DFT results

Sr₁₀Mg₅WMo₄O₃₀ (P-1, #2) / DFT-r2SCAN / principal EFG component Vzz at the W site: 1.93 ×10²¹ V/m² / asymmetry parameter η of the W EFG tensor: 0.19
SrMnSbF (P4/nmm, #129), (101) face, outermost layer Sb, subsurface MnF, from the bulk band edges / DFT-r2SCAN / surface EA: 3.68 eV
AgAlSiTe₄ (I-4, #82) / PET-OMAD-S (machine-learned potential) (remark: without LO-TO splitting) / highest optical phonon frequency at Γ: 362 cm-1
film of MgTi₂O₅ (001) on Al₂Ge₂O₇ (100) / r²SCAN+rVV10 / work of separation: 1.21 J/m^2 / shortest interatomic distance across the interface: 1.75 Å / interface dipole: -1.61 eV
ordered Mg₀.₂Hg₀.₈Te (I-4m2, #119) / r²SCAN+rVV10 / effective mass of electrons in the (001) plane: 0.023 m₀ / effective electron mass in the c direction: 0.033 m₀
Mn₃Ga₂VO₈ (C2/m, #12) / DFT-r2SCAN / net magnetic moment μ: 0.26 μB per atom
Pd5TlP (P4/mmm) / DFT-r2SCAN / partial DOS of Pd 4d states at EF per eV and Pd atom: 0.10 / partial DOS of Tl 6s states at EF per eV and Tl atom: 0.043 / partial DOS of Tl 6p states at EF per eV and Tl atom: 0.15 / partial DOS of P 3p states at EF per eV and P atom: 0.18
Cd3Zn5S5Se3 (Cm), P substituting for Se (next to 2 Cd and 2 Zn), 1 in 6 / N12 / calculated largest energy gap near the Fermi level: 1.139 eV / calculated HOMO-LUMO gap: 0.000 eV
Ag₂HgGeTe₂Se₂ (Fmm2, #42) / r²SCAN + spin-orbit coupling (remark: The undoped crystal's own electrons and holes change the coefficient by 10 μV/K or more up to 10¹⁹ per cm³ at 300 K, up to 10²⁰ at 600 K and up to 10²⁰ at 900 K, and the second set's often at heavier doping and lower temperature too. Those values, of which some even have their sign reversed, hang on the overlap, and on giving electrons and holes the same relaxation time. r2SCAN can close a real gap. HSE06 gives these bands a gap of 0.20 eV) / σaa/τ at zero doping and T = 300 K: 1.2 ×10¹⁸ per Ω m s / σaa/τ at zero doping and T = 600 K: 4.2 ×10¹⁸ per Ω m s / σaa/τ at zero doping and T = 900 K: 9.0 ×10¹⁸ per Ω m s / σb/τ (undoped, 300 K): 0.76 ×10¹⁸ per Ω m s / σb/τ (undoped, 600 K): 2.4 ×10¹⁸ per Ω m s / σb/τ (undoped, 900 K): 4.9 ×10¹⁸ per Ω m s
Cs₄Y₃USe₈ (R-3m, #166) / r²SCAN+rVV10 / net magnetic moment μ: 0.19 μB per atom
Rb₂SF₆ (Fm-3m, #225) / DFT-r2SCAN / formation energy relative to the convex hull: 69 meV per atom / atomisation energy per atom: 3.31 eV/atom / mass density: 3.41 g cm⁻³
CuAgB₂Se₄ (I-4, #82) / DFT-PBEsol / elastic-constant Debye temperature TD: 314.3 K
amorphous Hf60Si35Mg5 oxide / r²SCAN+rVV10 (remark: a learned potential made the glass) / ρ: 6.593 g cm⁻³ / elastic modulus: 110.333 GPa / average cation coordination number: 5.332 / average bond length: 1.971 Å / formation energy relative to the pure elements: -3.396 eV/atom
LuAl₂Si₂ (P-3m1, #164), under biaxial strain of -1.6% in the (0001) plane / DFT-PBEsol / lowest zone-center optical phonon frequency (negative if imaginary): 161.6 cm-1
Ca₂TiO₄ (Pnma, #62) / DFT-r2SCAN / frequency-pressure slope of the highest phonon mode: 4.1 cm-1/GPa / Grüneisen parameter of the highest-frequency mode: 0.47 / minimum of −∂ln ωi/∂ln V over modes with ωi ≥ 50 cm-1: -1.3 / bulk modulus: 89 GPa
Rb₇Au₅O₂ (Immm, #71) / r²SCAN + spin-orbit coupling (remark: The undoped crystal's own electrons and holes change the coefficient by 10 μV/K or more up to 10¹⁸ per cm³ at 600 K and up to 10²⁰ at 900 K, and the second set's often at heavier doping and lower temperature too. Those values, of which some even have their sign reversed, hang on the gap, and on giving electrons and holes the same relaxation time. r2SCAN usually makes a gap too narrow) / undoped conductivity σ divided by scattering time τ at 600 K: 0.0093 ×10¹⁸ per Ω m s / undoped conductivity σ divided by scattering time τ at 900 K: 0.15 ×10¹⁸ per Ω m s